DFT-PBEsol predicts that Na2YLiI5Br (space group P1, triclinic) has a θ_D from elastic constants of 123.0 K.

DFT-PBEsol predicts that CsLiCdO2 (space group C2/m) has a θ_D from elastic constants of 207.2 K.

DFT-PBEsol gives LuCuNO (space group P4/mmm, tetragonal) a θ_D from elastic constants of 455.8 K.

DFT-PBEsol gives NaTaO2 (space group P6_3/mmc, hexagonal) a θ_D from elastic constants of 526.7 K.

rev-vdW-DF2 predicts that La2PtTe (space group R-3m, rhombohedral) has a θ_D from elastic constants of 194.4 K.

DFT-PBEsol predicts that Li4MnVP3O12 (space group P1, triclinic) has a θ_D from elastic constants of 542.5 K.

DFT-PBEsol gives BaW2O6 (space group C2/m, monoclinic) a θ_D from elastic constants of 322.7 K.

PET-OMAD-S (machine-learned potential) gives In3NP2 (space group Imm2) a θ_D from elastic constants of 307.0 K.